{"compound": "potassium cadmium palladium chloride (KCdPdCl6)", "space_group": "C2", "method": "r2SCAN+rVV10", "hole mass (at 12° from c) [m_e]": 24}
{"compound": "sodium zinc neptunium nitride (Na4ZnNp3N8)", "space_group": "R-3m", "method": "r2SCAN", "hole mass (in the ab plane) [m_e]": 5.8, "hole mass (along c) [m_e]": 11}
{"compound": "Al2SnOCl6", "space_group": "P21/c", "method": "r2SCAN+rVV10", "hole mass (at 8° from c) [m_e]": 15, "hole mass (along b) [m_e]": 17}
{"compound": "Ac2O2(O2)", "space_group": "C2/m", "method": "r2SCAN", "hole mass (along b) [m_e]": 2.2, "hole mass (at 2° from [10−1]) [m_e]": 2.2, "hole mass (at 3° from [101]) [m_e]": 10}
{"compound": "C2H4N6O2", "space_group": "C2/c", "method": "r2SCAN+rVV10", "hole mass (at 8° from the normal to the bc plane) [m_e]": 1.6, "hole mass (at 8° from c) [m_e]": 2.9, "hole mass (along b) [m_e]": 4.3}
{"compound": "K5Tl(CO3)Se3", "space_group": "P-1", "method": "r2SCAN", "hole mass (at 23° from [1−10]) [m_e]": 1.9, "hole mass (at 18° from [110]) [m_e]": 6.1, "hole mass (at 17° from the normal to the ab plane) [m_e]": 15}
{"compound": "C13H14O5", "space_group": "P21", "method": "r2SCAN+rVV10", "hole mass (along a) [m_e]": 5.2, "hole mass (along b) [m_e]": 14}
{"compound": "SrSbS2I", "space_group": "P21/m", "method": "r2SCAN+rVV10", "hole mass (at 6° from [101]) [m_e]": 0.41, "hole mass (along b) [m_e]": 1.6, "hole mass (at 17° from [10−1]) [m_e]": 5.0}
{"compound": "cesium vanadium molybdenum fluoride (CsVMoF6)", "space_group": "Imma", "method": "r2SCAN+U", "hole mass (along a) [m_e]": 2.1}
{"compound": "praseodymium samarium nitride (Pr4SmN5)", "space_group": "I4", "method": "r2SCAN", "hole mass (in the ab plane) [m_e]": 0.48, "hole mass (along c) [m_e]": 0.50}
{"compound": "PbHgCl4", "space_group": "C2/c", "method": "r2SCAN+rVV10", "hole mass (at 8° from c) [m_e]": 0.80, "hole mass (along b) [m_e]": 1.8, "hole mass (at 8° from the normal to the bc plane) [m_e]": 2.8}
{"compound": "sodium iron selenide (Na3FeSe3)", "space_group": "P21/c", "method": "r2SCAN", "hole mass (at 3° from a) [m_e]": 1.4, "hole mass (at 3° from the normal to the ab plane) [m_e]": 3.9, "hole mass (along b) [m_e]": 7.3}
{"compound": "copper tin phosphide (Cu3SnP7)", "space_group": "P21/m", "method": "r2SCAN", "hole mass (along b) [m_e]": 0.31, "hole mass (at 3° from [10−1]) [m_e]": 0.91, "hole mass (at 4° from [101]) [m_e]": 1.0}
{"compound": "palladium gold fluoride (PdAu2F8)", "space_group": "P21/c", "method": "r2SCAN", "hole mass (at 18° from c) [m_e]": 24}
{"compound": "potassium barium chloride (KBa4Cl10)", "space_group": "C2/m", "method": "r2SCAN+rVV10", "hole mass (at 4° from a) [m_e]": 15, "hole mass (along b) [m_e]": 37}
{"compound": "Yb2CuGe4O12", "space_group": "P-1", "method": "r2SCAN", "hole mass (at 21° from [1−11]) [m_e]": 1.8, "hole mass (at 15° from [10−1]) [m_e]": 4.2, "hole mass (at 13° from b) [m_e]": 28}
{"compound": "U2CmO6", "space_group": "Cc", "method": "r2SCAN+U", "hole mass (along b) [m_e]": 3.2, "hole mass (at 2° from c) [m_e]": 6.3}
{"compound": "thallium dysprosium neptunium sulfide (Tl2Dy2NpS6)", "space_group": "C2/m", "method": "r2SCAN+rVV10", "hole mass (at 3° from c) [m_e]": 1.8, "hole mass (along b) [m_e]": 2.8, "hole mass (at 3° from the normal to the bc plane) [m_e]": 3.1}
{"compound": "LaTiSbO6", "space_group": "P-31c", "method": "r2SCAN", "hole mass (in the ab plane) [m_e]": 12, "hole mass (along c) [m_e]": 6.9}
{"compound": "Ga2UBr6", "space_group": "P21/c", "method": "r2SCAN+U", "hole mass (at 6° from the normal to the bc plane) [m_e]": 1.8, "hole mass (at 6° from c) [m_e]": 7.8, "hole mass (along b) [m_e]": 8.3}
{"compound": "gallium tantalum fluoride (GaTa2F11)", "space_group": "Ibam", "method": "r2SCAN", "hole mass (along c) [m_e]": 1.5, "hole mass (along b) [m_e]": 3.2, "hole mass (along a) [m_e]": 5.1}
{"compound": "Sr(BF4)F", "space_group": "C2/c", "method": "r2SCAN", "hole mass (along the main axis) [m_e]": 0.72}
{"compound": "copper magnesium palladium fluoride (CuMgPdF6)", "space_group": "P42nm", "method": "r2SCAN", "hole mass (in the ab plane) [m_e]": 4.4}
{"compound": "cesium rubidium telluride (Cs3RbTe2)", "space_group": "P-4m2", "method": "r2SCAN+rVV10", "hole mass (in the ab plane) [m_e]": 3.9, "hole mass (along c) [m_e]": 2.2}
{"compound": "sodium thallium fluoride (Na3TlF6)", "space_group": "R-3", "method": "r2SCAN", "hole mass (in the ab plane) [m_e]": 30, "hole mass (along c) [m_e]": 6.8}
{"compound": "sodium nickel tin oxide (Na3Ni2SnO6)", "space_group": "P-1", "method": "r2SCAN+U", "hole mass (at 4° from [1−10]) [m_e]": 1.9, "hole mass (at 4° from [110]) [m_e]": 7.8, "hole mass (at 2° from the normal to the ab plane) [m_e]": 33}
{"compound": "lithium rhenium hydride (Li3ReH8)", "space_group": "Cm", "method": "r2SCAN", "hole mass (at 11° from a) [m_e]": 2.0, "hole mass (along b) [m_e]": 4.4, "hole mass (at 11° from the normal to the ab plane) [m_e]": 14}
{"compound": "thallium uranium tin selenide (Tl2USnSe4)", "space_group": "P2/m", "method": "r2SCAN+rVV10", "hole mass (along b) [m_e]": 0.31, "hole mass (at 13° from [101]) [m_e]": 0.41, "hole mass (at 9° from [10−1]) [m_e]": 3.4}
{"compound": "cobalt rhodium oxide (Co5RhO8)", "space_group": "R-3m", "method": "r2SCAN+U", "hole mass (in the ab plane) [m_e]": 8.8, "hole mass (along c) [m_e]": 3.1}
{"compound": "LiBC2O4F2·2H2O", "space_group": "P21/c", "method": "r2SCAN+rVV10", "hole mass (along c) [m_e]": 8.5, "hole mass (along b) [m_e]": 21}
{"compound": "gold difluoride", "space_group": "Cmce", "method": "r2SCAN+rVV10", "hole mass (along c) [m_e]": 0.70, "hole mass (along a) [m_e]": 1.7, "hole mass (along b) [m_e]": 13}
{"compound": "RbGaH3", "space_group": "Imm2", "method": "r2SCAN", "hole mass (along a) [m_e]": 0.75, "hole mass (along c) [m_e]": 26}